Simulation summary

Task: estimate the SevenNet-l3i5+D3(BJ) (machine-learned potential) result for TiSiO4 (Cmmm).
Answer: cell volume V (12 atoms) 109.9 Å³ and volume per atom 9.158 Å³

Q: What does SevenNet-l3i5 (machine-learned potential) give for LaPd5 (#191)?
A: The unit-cell volume (Z = 1) is 113.6 Å³ and the volume per atom is 18.93 Å³.

Task: estimate the MS2 result for In2Al2N3P (#25).
Answer: conventional cell volume 118.8 Å³, number of formula units Z 1 and volume per atom 14.85 Å³

Task: estimate the r2SCAN-L result for Ta3Nb3Ga2N2 (#8).
Answer: unit cell volume (20 atoms) 289.7 Å³

Q: What does r2SCAN+rVV10 give for Mg3NTe2 (P4/nmm)?
A: The unit-cell volume is 1557 Å³ and the number of atoms in the cell is 72.

Task: estimate the PBEsol result for LiCrPb6S2 (#8).
Answer: unit cell volume 968.8 Å³ and number of atoms in the cell 40

Q: What does r2SCAN+rVV10 give for BiAlS3 (#11)?
A: The cell volume is 252.0 Å³ and the number of atoms in the cell is 10.

Task: estimate the r2SCAN result for Nb3V (#63).
Answer: volume of the conventional unit cell (Z = 4) 274.6 Å³ and volume per atom 17.16 Å³